Br₆CaPuRb [#163]; r2SCAN+U; sizes of spin moments (with spin-orbit coupling, Pu) 4.65 μB; net spin moment (with spin-orbit coupling) 4.86 μB per formula unit
Bi₅Cu₂O₁₂ [#12]; r2SCAN+U; calculated whole band gap of the insulating spin 1.34 eV
HfCu4Sn [F-43m]; r2SCAN; states at the Fermi level 0.72 per eV per atom
O₉PbSi₄ [#5]; HSE06; calculated smallest direct gap 4.964 eV; shear modulus (Hill average) 80.22 GPa; Young's modulus (Hill average) 203.3 GPa; Poisson's ratio (Hill average) 0.267; longitudinal speed of sound in a polycrystal 7.150 km/s; transverse speed of sound in a polycrystal 4.030 km/s
GaNb₂Ru₃ [#65]; r2SCAN; electrons per atom (filled shells, Ga 4p) 2.2; band centre from the Fermi level (filled shells, Ga 4p) -4.23 eV
Al₆PtZn₂ [#71]; r2SCAN; states at the Fermi level 0.26 per eV per atom
Mo₃PtV₄ [#123]; r2SCAN; field gradient Vzz (V) 0.90 ×10²¹ V/m²; field gradient's asymmetry (V) 0.94; quadrupole coupling size (V) 1.13 MHz; highest NQR line (V) 0.219 MHz
P6₃/mmc Zr(0001) grown on R3̄m Bi₂GeTe₄(0001); r2SCAN+rVV10; shortest distance across 2.79 Å
C₁₄H₁₀ClP [#4]; r2SCAN+rVV10; field gradient Vzz (P) -17.1 ×10²¹ V/m²; field gradient's asymmetry (P) 0.77; field gradient Vzz (Cl) 23.4 ×10²¹ V/m²; field gradient's asymmetry (Cl) 0.12; quadrupole coupling size (Cl) 46.2 MHz; highest NQR line (Cl) 23.2 MHz
CuMg₃₀O₃₂Zn [#47]; r2SCAN+U; volume 9 Å³ per atom
Na2Mg2FeH8 [Pbam]; r2SCAN; bulk modulus 45 GPa
Nb2CrRh9 [P4/mmm]; r2SCAN; nearest neighbours (Cr–Rh) 2.69 Å; nearest neighbours (Rh–Rh) 2.69 Å; nearest neighbours (Nb–Rh) 2.72 Å